DFT results

Cs2ZnI4 (P21/m) was studied in GGA-PBEsol, where its average nearest-neighbor distance at the 4-coordinate Zn site equals 2.605 Å. Within PET-OMAD-S (machine-learned potential), half-Heusler LiMgSb is found to have a longitudinal sound velocity v_l (polycrystalline) of 4.442 km/s, a transverse elastic wave velocity in the polycrystal of 2.635 km/s and an elastic Debye temperature θ_D of 301.7 K. Within r2SCAN+U shifted to the HSE06 gap, La3MoO7 (Pmn21) is found to have a calculated absorption threshold measured from the band-gap energy of 0.13 eV, a direct absorption edge (α = 10 μm⁻¹) of 1.79 eV and an ideal PCE at 0.5 μm absorber thickness (direct transitions only) of 16.7 %. Within r2SCAN+rVV10, Na4LiBr5 (#166) is found to have a per-atom electron population of the occupied Br(4p) states of 5.7 and a DOS-weighted average of E − E_VBM over occupied Br 4p states of -0.98 eV. Within r2SCAN+U, Li3PuO4 (#139) is found to have a maximum spin moment within an atomic sphere of 2.68 μB. Within r²SCAN, CaY4ON4 (#87) is found to have a V/N of 14.6 Å³/atom. YIrSi3 (#107) was studied in r²SCAN, where its phonon energy at which the cumulative resistivity at 77 K reaches 50% of its total equals 15 meV. Within r²SCAN, layered perovskite Na2Eu2Ti3O10 is found to have an unscreened Drude plasma frequency ħω_p of 0.75 eV, a minimum unscreened ħω_p over polarizations of 0.05 eV, a ħω of the lowest plasmon of 12.56 eV, a solar absorptance of an opaque sample of 86 %, a luminous transmittance of a 10 nm thick film of 94 % and a spectral width of the hyperbolic regime of 0.00 eV. C16H28Cu4I4N4O2S2 (P-1) was studied in r2SCAN+rVV10, where its effective mass of electrons equals 2.20 m₀. Within r2SCAN+rVV10, Ba8Sb4OF2 (#139) is found to have an average Bader volume per Ba atom of 29.0 Å3, an average Bader volume per Sb atom of 58.5 Å3, an average Bader volume per O atom of 17.0 Å3 and an average Bader volume per F atom of 13.7 Å3. Within r²SCAN, the (10-11) surface of HfAuGa (P-6m2) (ending in half a plane of Au over Ga and, on the other side, ending in half a plane of Au over Hf) is found to have a mean surface energy γ of 1.80 J m-2 and a half the trace of the mean surface stress tensor (tensile positive) of 1.0 N/m. Within r²SCAN, BaErCuS3 (#63) is found to have a C44 of 15.5 GPa, a C55 of 36.6 GPa and a C66 of 46.2 GPa. Within HSE, MgNi2 (#62) (lattice parameters set to MgPd2 values) is found to have a calculated E_gap of 0.00 eV. The (100) surface of Sr2FeReO6 (I4/m) (8.3 Å film) was studied in HSE (remark: doubtful: this k-mesh is coarse for a metal), where its E_vac − E_CBM equals 3.39 eV. Within r²SCAN, CuSi2P3 (#44) (at a temperature of 300 K) is found to have a phonon thermal conductivity (κ_ph) of 30 W/m-K, an isotope-pure lattice thermal conductivity (LTC) of 30 W/m-K, a κ_L at 100 nm grain size of 10 W/m-K, a lattice thermal diffusivity α_L of 15 mm²/s, a constant-volume volumetric heat capacity ρc_v of 1.91 MJ/(m³ K) and a heat-capacity-weighted mean anharmonic linewidth relative to frequency (%) of 0.63. PbCd2S3 (Imm2) was studied in r²SCAN, where its ε_s equals 10.7. Within r2SCAN + SOC, C11H15NO3 (#2) is found to have a spin splitting of the valence band of 0.00 meV, a VB spin-splitting coefficient α of 0.00 eV Å, a spin splitting Δ_CB of 0.00 meV and a SOC-induced spin-splitting parameter α (conduction band) of 0.00 eV Å. Within r²SCAN, Fe2NiPt3 (#65) is found to have a shear modulus G of 85.4 GPa, a Young's modulus E of 227 GPa, a Poisson's ratio σ of 0.33, a ρ_calc of 15.3 g cm⁻³, a hydrostatic bulk modulus of 222 GPa and a Ranganathan–Ostoja-Starzewski anisotropy index of 0.70. Pt5Ga3 (#65) was studied in r²SCAN, where its calculated E_gap equals 0.00 eV. A random alloy of W(S1−xSex)2 (x = 0.889) (#194) was studied in HSE, where its calculated band gap including spin-orbit coupling equals 1.44 eV, its calculated E_g^dir equals 1.96 eV and its calculated bowing constant of the band gap equals 0.04 eV. Within r²SCAN, CaHf4N5 (I4/m) is found to have a V/N of 11.9 Å³/atom. Within r²SCAN, La2Pt4Sn3Bi (#115) is found to have a calculated E_gap of 0.00 eV. Within HSE03, TiNb2CN2 (I4mm) is found to have a calculated E_gap of 0.00 eV. Ba2CaCr2O6 (#139) was studied in r2SCAN+U, where its V/N equals 14.1 Å³/atom. ZnHfN2 (#122) (+2.4% biaxial (001) strain at constant perpendicular cell length) was studied in GGA-PBEsol, where its lowest q = 0 optical phonon frequency ν_opt (minus sign if imaginary) equals 134.7 cm⁻¹, its direction-averaged optical dielectric constant equals 6.861, its directionally averaged long-wavelength refractive index equals 2.619 and its Δn (n_e − n_o) equals 0.037. Within r2SCAN+DMFT at 600 K with a fixed double counting, MoCoB (Pnma) is found to have a minimum of the magnetic-ion character at the VBM and at the CBM (DMFT, 0 if gapless or if the gap is set by a wide band) of 0.00 %. Within r2SCAN with HSE06 band edges, Zr on La's site in LaY3O6 (C2) (site 2a at 0 0 0) (remark: further charges may be stable) is found to have a (+/−) CTL above the VBM of 4.95 eV and a (+/−) CTL below the CBM of 0.24 eV. Hf2Ir (#62) was studied in r²SCAN, where its total magnetic moment per atom equals 0.00 μB/atom. Within r²SCAN, ScFe4P2 (P42/mnm) is found to have a dν/dP of the highest-wavenumber mode of 4.0 cm-1/GPa, a Grüneisen parameter of the highest-frequency mode of 1.22 and a bulk modulus of 129 GPa. Within r2SCAN with HSE06 band edges, Tb on Ca's site in KCa4(BO3)3 (Ama2) (site 4a at 0 0 0.47, in the growth that favours it most) is found to have a defect formation energy E^f for a mid-gap Fermi level of -0.66 eV. La2NiRhO6 (#14) was studied in r2SCAN+U, where its principal component of the electric field gradient at the lanthanum site equals -10.3 ×10²¹ V/m², its quadrupole asymmetry parameter for lanthanum equals 0.79, its magnitude of e²qQ/h at the La site equals 51.2 MHz, its highest La NQR frequency equals 10.2 MHz, its principal component of the electric field gradient at the nickel site equals 1.36 ×10²¹ V/m² and its quadrupole asymmetry parameter for nickel equals 0.94. Within PBEsol+DMFT, Zr3Rh2NiGa3 (#189) is found to have a largest local d moment surviving at long times in the paramagnet of 0.043 μB, a maximum short-time (τ = 0) d-shell moment of 1.231 μB and a quasiparticle mass enhancement 1/Z of 1.053.